{"formula": "NiAgSn2Al2", "sg": "P-6m2", "xc": "PBE", "cell volume V (Z = 1) [Å³]": 119.8}
{"formula": "Ba2AuS3 (barium gold sulfide)", "sg": "Immm, no. 71", "xc": "r²SCAN+rVV10", "cell volume V (Z = 2) [Å³]": 332.2, "volume per atom [Å³]": 27.68}
{"formula": "TaVGe (tantalum vanadium germanide)", "sg": "I4/mmm, no. 139", "xc": "r2SCAN", "cell volume V [Å³]": 182.6, "number of atoms in the cell": 12, "volume per atom [Å³]": 15.22}
{"formula": "Hf3Si2 (hafnium silicide)", "sg": "P4/mbm, no. 127", "xc": "r2SCAN", "cell volume V (Z = 2) [Å³]": 179.6}
{"formula": "spinel cobalt orthotitanate", "sg": "Fd-3m, no. 227", "xc": "LDA", "remark": "doubtful", "cell volume V [Å³]": 523.5, "number of formula units Z": 8, "volume per atom [Å³]": 9.348}
{"formula": "AgFeAsCl", "sg": "R3m, no. 160", "xc": "MACE-MPA-0 (machine-learned potential)", "remark": "not the ground state; doubtful: it relaxed to a cell whose proportions differ from the given one's by over 8%", "cell volume V (hexagonal axes, 12 atoms) [Å³]": 235.0}
{"formula": "Fe3Sn intermetallic", "sg": "Fm-3m, no. 225", "xc": "PBEsol", "cell volume V (16 atoms) [Å³]": 208.4}
{"formula": "Bi4GeTe7", "sg": "P-3m1", "xc": "r²SCAN+rVV10", "cell volume V (12 atoms) [Å³]": 402.1, "volume per atom [Å³]": 33.51}
{"formula": "DySH", "sg": "P-6m2, no. 187", "xc": "MACE-MPA-0 (machine-learned potential)", "cell volume V (Z = 1) [Å³]": 45.62, "volume per atom [Å³]": 15.21}
{"formula": "Bi2PdO4 (bismuth palladium oxide)", "sg": "P4/ncc, no. 130", "xc": "r2SCAN", "cell volume V (28 atoms) [Å³]": 445.8}
{"formula": "Ca3Mg2Cu2As4 (calcium magnesium copper arsenide)", "sg": "P-3m1, no. 164", "xc": "optB88-vdW", "cell volume V (Z = 1) [Å³]": 235.3}
{"formula": "Sc4Hf3O12 (scandium hafnium oxide)", "sg": "P1, no. 1", "xc": "r2SCAN", "cell volume V [Å³]": 660.1, "number of atoms in the cell": 57}